CrNi14Si (space group P4/mmm) | r²SCAN | plasma energy: 3.60 eV | r.m.s. Fermi speed: 2.14 ×10⁵ m/s | ρλ: 11.0 ×10⁻¹⁶ Ω m² | minimum plasma frequency: 3.00 eV | maximum Drude plasma frequency: 3.86 eV | resistivity–mean free path product along the best axis: 9.90 ×10⁻¹⁶ Ω m²
Ba2FeRuO6 (space group Fm-3m) | r2SCAN+U | ΔE_hull: 0.0 meV per atom | density ρ: 6.78 g/cc
Rb4Au2BrCl (space group P2/m) | r2SCAN+rVV10 | electron effective mass m*: 0.43 m0
Rb2LaDyS4 (space group P2/m) | HSE (remark: 4f levels left out) | calculated minimum direct band gap: 3.29 eV
CSe2 (space group R-3c), pressurized to 1 GPa | G0W0+BSE | Eb^exc of the direct-exciton ground state: 1.427 eV | n at 589 nm including e–h interaction: 2.174
BaSrAgBi (space group F-43m), +3% biaxial strain in the (111) plane | PET-OMAD-S (machine-learned potential) | lowest optical phonon frequency at Γ (imaginary shown as negative): 38.29 cm^-1
CaLaPtAu (space group F-43m) | r²SCAN | C_abs/V of a small sphere in water (400–700 nm): 22 μm²/μm³ | C_abs/V of a small sphere in water (700–1350 nm): 11 μm²/μm³
Na4TiSe4 (space group C2/c) | r2SCAN+rVV10 | Ti 3d orbital occupancy per atom: 2.7 | occupied Ti 3d band center relative to the valence band maximum: -1.92 eV | Se 4p orbital occupancy per atom: 5.0 | occupied Se 4p band center relative to the valence band maximum: -1.70 eV
ScSbSe3 (space group R3m) | HSE06 with spin–orbit coupling | Seebeck coefficient α at 900 K without doping: 126 uV/K
Sb4Te3 (space group R-3m) | r2SCAN+rVV10 | C_abs/V of a small sphere in water (400–700 nm): 7.5 μm²/μm³ | C_abs/V of a small sphere in water (700–1350 nm): 1.9 μm²/μm³
TlHP2O6 (space group P-1) | r²SCAN | calculated Eg^dir (with SOC): 4.89 eV
Cmcm CaAg(010) on I4122 CdAs2(100), fit 2 | r2SCAN+rVV10 (remark: this method failed a lab check: work of separation) | work of separation (WoS): 1.60 J/m2
Sm2(C4O4)3·4H2O (space group P21/c) | r2SCAN+rVV10 (remark: 4f levels left out) | ΔE_hull: 237 meV per atom | density ρ: 3.06 g/cc
amorphous Si0.61Al0.27B0.12O1.45N0.24 | r2SCAN+rVV10 (remark: a learned potential made the glass) | longitudinal wave velocity: 6.52 km/s | shear wave speed: 3.82 km/s
Fe2VGa (space group Fm-3m) | r²SCAN | pressure derivative of the highest mode frequency: 2.6 cm-1/GPa | −d ln ω_max/d ln V: 1.59 | minimum mode Grüneisen parameter for frequencies at or above 50 cm-1: 1.59 | K: 159 GPa
C10H11ClN2O2S (space group P-1) | r2SCAN+rVV10 | Vzz(S): 20.7 ×10²¹ V/m² | electric field gradient asymmetry η at the sulfur nucleus: 0.76 | magnitude of the S quadrupole coupling constant: 34.8 MHz | highest pure quadrupole resonance frequency of sulfur: 19.0 MHz | Vzz(Cl): 34.6 ×10²¹ V/m² | electric field gradient asymmetry η at the chlorine nucleus: 0.14
α-NaAsF6, p-type conduction | r2SCAN with spin–orbit coupling (remark: The holes are so heavy that they may hop rather than move in bands, which the calculation assumes) | largest ratio of power factor to scattering time at 300 K: 3.4 ×10¹⁰ W/(m K² s) | largest ratio of power factor to scattering time at 600 K: 3.4 ×10¹⁰ W/(m K² s) | largest ratio of power factor to scattering time at 900 K: 3.1 ×10¹⁰ W/(m K² s)
Ba3LaRuIrO9 (space group P63mc) | r²SCAN | mean Bader effective charge QB of Ba: 1.61 e | mean Bader effective charge QB of La: 2.07 e | mean Bader effective charge QB of Ru: 1.99 e | mean Bader effective charge QB of Ir: 1.73 e | mean Bader effective charge QB of O: -1.18 e
K5LiBr6 (space group C2/m) | HSE | calculated minimum direct band gap: 5.58 eV | calculated band-gap energy (incl. SOC): 5.42 eV | calculated Eg^dir (with SOC): 5.42 eV
layered perovskite Sr2RuO4 (space group I4/mmm) | r2SCAN+D3 | bulk modulus K: 151 GPa
W in place of Ni at the interface of NiSi(010) on Si(001), 1.69×10¹⁴ per cm² | r²SCAN (remark: an idealized interface; this method failed its lab check) | ΦBn: 0.55 eV | φB,p: 0.23 eV
Ni3Ga2Sb4 (space group P-3m1) | r2SCAN+rVV10 | average volume per atom: 19.7 Å^3/atom
HfZrAl2 (space group Amm2) | r²SCAN | G: 78.3 GPa | Young's modulus: 193 GPa | Poisson ratio: 0.23 | density ρ: 7.00 g/cc | bulk modulus: 119 GPa | universal anisotropy index (5G_V/GR + KV/KR − 6): 0.66
C4H5O3F3 (space group P-1) | HSE | calculated minimum direct band gap: 6.90 eV | calculated band-gap energy (incl. SOC): 6.80 eV